1. Br2Cl2K2Pd [Cmmm]: r2SCAN+rVV10 unit cell volume 418.3 Å³, number of atoms in the cell 14
2. Zr4CoAu [P4/mmm]: DFT-r2SCAN unit cell volume (6 atoms) 119.3 Å³
3. Mn2Si2Tb [I4/mmm]: PET-OMat-S (machine-learned potential) (remark: not the ground state) volume of the conventional unit cell 157.2 Å³, number of formula units Z 2
4. monoclinic Cu2S3Si [Cc]: SevenNet-0 (machine-learned potential) conventional cell volume 425.6 Å³, number of atoms in the cell 24